r2SCAN shifted to the HSE06 gap gives Ba₂ZnF₆ (P2₁/c, No. 14) a long-wavelength refractive index of 1.50, a high-frequency relative permittivity of 2.25, a RI at 589 nm of 1.51, a long-wavelength birefringence of 0.018, a birefringence at 589 nm of 0.019 and an Abbe value of 93. r2SCAN+rVV10 shifted to the HSE06 gap gives Tl₂Sc₂SnS₆ (C2/m, No. 12) a long-wavelength refractive index of 2.67, a high-frequency relative permittivity of 7.13, a RI at 589 nm of 2.99, a long-wavelength birefringence of 0.046, a birefringence at 589 nm of 0.069 and a direct absorption onset at α = 1 μm⁻¹ of 2.12 eV. r2SCAN+rVV10 shifted to the HSE06 gap predicts that RbCeAgSe₃ (Cmcm, No. 63) has a long-wavelength refractive index of 2.61, a high-frequency relative permittivity of 6.82, a RI at 589 nm of 3.45, a long-wavelength birefringence of 0.366, a birefringence at 589 nm of 1.085 and a direct absorption onset at α = 1 μm⁻¹ of 1.88 eV. r2SCAN shifted to the HSE06 gap gives SrCa₃IrO₆ (C2, No. 5) a long-wavelength refractive index of 2.20, a high-frequency relative permittivity of 4.86, a RI at 589 nm of 1.84, a long-wavelength birefringence of 0.084, a birefringence at 589 nm of 0.808 and a direct absorption onset at α = 1 μm⁻¹ of 1.58 eV. r2SCAN+U shifted to the HSE06 gap gives WO₂F (Pc, No. 7) a long-wavelength refractive index of 3.69, a high-frequency relative permittivity of 13.6, a RI at 589 nm of 1.20, a long-wavelength birefringence of 1.613, a birefringence at 589 nm of 0.748 and a direct absorption onset at α = 1 μm⁻¹ of 0.57 eV. r2SCAN+rVV10 shifted to the HSE06 gap gives C₆H₅BrN₂O (P2₁/c, No. 14) a long-wavelength refractive index of 1.80, a high-frequency relative permittivity of 3.24, a RI at 589 nm of 1.85, a long-wavelength birefringence of 0.418, a birefringence at 589 nm of 0.464 and an Abbe value of 23. r2SCAN shifted to the HSE06 gap predicts that Ca₂AlO₃F (P4/nmm, No. 129) has a long-wavelength refractive index of 1.72, a high-frequency relative permittivity of 2.96, a RI at 589 nm of 1.74, a long-wavelength birefringence of 0.027, a birefringence at 589 nm of 0.027 and an Abbe value of 58. r2SCAN+rVV10 shifted to the HSE06 gap predicts that Ba11Ta6S26 (P1) has a long-wavelength refractive index of 2.66, a high-frequency relative permittivity of 7.09, a RI at 589 nm of 3.12, a long-wavelength birefringence of 0.017, a birefringence at 589 nm of 0.058 and a direct absorption onset at α = 1 μm⁻¹ of 1.69 eV.